Simulation summary

Cu2CrGaO4 (space group C2/m, monoclinic) | GGA-PBEsol (remark: doubtful) | directionally averaged hole effective mass (harmonic mean) 4.955 m_e
KPb2C2O6F (space group P6_3/mmc, hexagonal), sheet, number of layers: 1 | r²SCAN+D3(BJ) | directionally averaged hole effective mass (harmonic mean) 1.938 m_e
C5H8Se3 (space group C2/c, monoclinic), lattice fixed to that of C5H8Te3 | r²SCAN+rVV10 | directionally averaged hole effective mass (harmonic mean) 2.798 m_e
RbZnP (space group P4/nmm, tetragonal) | mBJ (remark: doubtful) | directionally averaged hole effective mass (harmonic mean) 0.643 m_e
As4S5 (space group P2_1, monoclinic) | vdW-DF-C09 (remark: doubtful) | directionally averaged hole effective mass (harmonic mean) 1.305 m_e
AcScTeO6 (space group P312, trigonal) | revTPSS (remark: doubtful) | directionally averaged hole effective mass (harmonic mean) 1.836 m_e
ordered Hg0.375Cd0.625S0.875Se0.125 (space group P3m1, trigonal) | GLLB-SC | directionally averaged hole effective mass (harmonic mean) 0.289 m_e
Zn4S2SeTe (space group P-4m2) | r²SCAN (remark: doubtful) | directionally averaged hole effective mass (harmonic mean) 0.480 m_e
BeNa2GeS4 (space group I-4, tetragonal), lattice fixed to that of BeAg2GeS4 | GGA-PBEsol | directionally averaged hole effective mass (harmonic mean) 1.796 m_e | median energy of optical excitations 6.509 eV
BaB2O3F2 (space group P31m, trigonal), lattice fixed to that of PbB2O3F2 | DFT-LDA | directionally averaged hole effective mass (harmonic mean) 1.892 m_e
CdSc2S4 (space group R-3m, rhombohedral) | rev-vdW-DF2 (remark: doubtful) | directionally averaged hole effective mass (harmonic mean) 0.955 m_e
RbPbBr3 (space group Pnma), on the lattice of CsPbBr3 | SCAN | directionally averaged hole effective mass (harmonic mean) 1.873 m_e